Si(111) with a Hf4CuSi4 overlayer
functional: r²SCAN with HSE06 band edges
remark: this method failed its lab check
electron injection barrier: 0.41 eV
hole injection barrier: 0.70 eV

P63/mmc Cr2AlC(10-10) on Pmn21 AgCd2GaS4(010)
functional: r²SCAN+rVV10 with HSE06 band edges
remark: this method failed a lab check: a barrier's change between two metals on one substrate
electron injection barrier: 0.549 eV
hole injection barrier: 1.68 eV

film of TbTe(100) (Fm-3m) on Ba2ZrS4(001) (I4/mmm)
functional: r²SCAN+rVV10 with HSE06 band edges
remark: this method failed a lab check: a barrier's change between two metals on one substrate; 4f levels left out
electron injection barrier: -0.88 eV
hole injection barrier: 2.24 eV

film of Zn(0001) (P63/mmc) on ZnS(100) (F-43m)
functional: r²SCAN+rVV10 with HSE06 band edges
remark: this method failed a lab check: a barrier's change between two metals on one substrate
electron injection barrier: 1.64 eV
hole injection barrier: 1.77 eV